{"formula": "Rb2LaPmSe4", "sg": "P2/m", "xc": "r2SCAN+rVV10", "effective hole mass parallel to a [m0]": 0.66, "b-axis hole mass mh,b [m0]": 0.68, "effective mass of holes along c* [m0]": 3.3}
{"formula": "zirconium gold boride (Zr2AuB2)", "sg": "Cmmm", "case": "on the lattice of Ti2AuB2", "xc": "r²SCAN", "EPC constant λ": 0.360, "electronic mean free path at T = 300 K [nm]": 11.53}
{"formula": "lithium cadmium titanium oxide (Li2CdTiO4)", "sg": "P2/c", "xc": "r2SCANh", "electronic contribution to the dielectric constant": 4.41, "frequency of the softest optical mode at the Brillouin-zone center [cm⁻¹]": 67, "highest Γ-point phonon frequency including LO–TO splitting [cm⁻¹]": 771}
{"formula": "HfZrCN", "sg": "I41md", "xc": "optB88-vdW", "density of electronic states g(E) within roughly 0.2 eV on either side of the Fermi level [states/eV per atom]": 0.238}